DFT results

V2Br3Cl (C2/m) was studied in r2SCAN+U+rVV10, where its unit-cell volume equals 596.9 Å³, its number of formula units Z equals 4 and its volume per atom equals 24.87 Å³.
Within DFT-PBE, Y2Fe3Co4B3 (P6/mmm) is found to have a unit cell volume (Z = 2) of 283.2 Å³.
MnCoFe3Ni3 (I4mm) was studied in MEAM (force field), where its conventional cell volume (32 atoms) equals 368.0 Å³ and its volume per atom equals 11.50 Å³.
Within DFT-PBE, SnSi5C4Ge2 (P3m1) is found to have a unit cell volume of 175.3 Å³, a number of atoms in the cell of 12 and a volume per atom of 14.61 Å³.
BaTiO3 (I4/m) was studied in DFT-r2SCAN, where its unit cell volume equals 610.5 Å³, its number of atoms in the cell equals 40 and its volume per atom equals 15.26 Å³.
Ni3Sn4 (C2/m) was studied in DFT-PBEsol, where its volume of the unit cell equals 244.6 Å³ and its number of formula units Z equals 2.
Cu2ZnSiO4 (C2/m) was studied in SevenNet-0+D3(BJ) (machine-learned potential), where its cell volume V (16 atoms) equals 168.2 Å³.
Within DFT-r2SCAN, CaZn2AlSi (I-4m2) is found to have a cell volume of 181.2 Å³ and a number of atoms in the cell of 10.
Within DFT-r2SCAN, Cs5H4 (P-3m1) is found to have a cell volume V (9 atoms) of 350.8 Å³ and a volume per atom of 38.98 Å³.
Within EAM (force field), CoCu3 (P-6m2) is found to have a volume of the unit cell (Z = 1) of 47.01 Å³.
MgCr3VSe8 (R3m) was studied in DFT-PBEsol, where its volume of the unit cell (hexagonal axes) equals 810.4 Å³ and its number of atoms in the cell equals 39.
Within DFT-r2SCAN, RbYBeF6 (P2_1/m) is found to have a unit-cell volume of 246.8 Å³, a number of atoms in the cell of 18 and a volume per atom of 13.71 Å³.
KSi2O4Br (R-3m) was studied in r2SCAN+rVV10, where its unit cell volume (hexagonal axes, Z = 6) equals 965.3 Å³.
Within DFT-r2SCAN, LaCu2 (P6/mmm) is found to have a unit-cell volume (Z = 1) of 61.83 Å³ and a volume per atom of 20.61 Å³.
Ga3AlSb2As2 (Pmm2) was studied in DFT-PBEsol, where its cell volume equals 412.0 Å³ and its number of formula units Z equals 2.
Within DFT-r2SCAN, LiY2O3 (Cmmm) is found to have a unit-cell volume (Z = 4) of 302.6 Å³ and a volume per atom of 12.61 Å³.
Gd3Ir6GeSi2 (P6_3/mmc) was studied in PBE+U, where its unit cell volume (24 atoms) equals 419.0 Å³ and its volume per atom equals 17.46 Å³.
Within DFT (LDA), In2GaAs2Sb (Imm2) is found to have a unit cell volume of 331.5 Å³ and a number of formula units Z of 2.
Ta3CrC2 (P6_3/mmc) was studied in AM05, where its unit cell volume (Z = 2) equals 149.3 Å³ and its volume per atom equals 12.44 Å³.
Yb2O2S (P-3m1) was studied in DFT-HSE06, where its cell volume equals 76.25 Å³ and its number of formula units Z equals 1.
NaSn2I5 (Pbam) was studied in HSE06+D3, where its unit cell volume (Z = 2) equals 569.1 Å³.
Within MACE-MPA-0 (machine-learned potential), Cu5NiO8 (R-3m) is found to have a unit cell volume (hexagonal axes, 42 atoms) of 429.9 Å³.
Within revPBE+D3(BJ), CdPbSeTe (P3m1) is found to have a volume of the conventional unit cell of 142.4 Å³, a number of formula units Z of 1 and a volume per atom of 35.59 Å³.
Ge7Si6C (R3m) was studied in MACE-MPA-0 (machine-learned potential), where its unit cell volume (hexagonal axes, 42 atoms) equals 860.5 Å³.
CsH2AsO4 (P2_1) was studied in DFT-r2SCAN, where its volume of the unit cell equals 251.4 Å³, its number of formula units Z equals 2 and its volume per atom equals 15.71 Å³.
Within DFT-r2SCAN, ordered Mn3Ge0.5Si0.5 (P4/mmm) is found to have a cell volume of 99.44 Å³, a number of atoms in the cell of 8 and a volume per atom of 12.43 Å³.
Within DFT-PBEsol, ordered Rb1.5K0.5O (P-4m2) is found to have a cell volume of 145.1 Å³, a number of atoms in the cell of 6 and a volume per atom of 24.18 Å³.
Within SevenNet-0 (machine-learned potential), IrRhIn2 (P4/mmm) is found to have a volume of the unit cell (Z = 1) of 68.67 Å³.
Within MEAM (force field), CoPd5 (Cmmm) is found to have a unit cell volume (12 atoms) of 167.5 Å³.
ScIr2In (Fm-3m) was studied in SevenNet-0 (machine-learned potential), where its cell volume (16 atoms) equals 270.7 Å³.
AgSbP2S6 (P2_1) was studied in DFT-r2SCAN, where its unit cell volume (Z = 2) equals 464.4 Å³.
NaLiSiH6 (F-43m) was studied in DFT-PBE, where its cell volume (36 atoms) equals 349.6 Å³.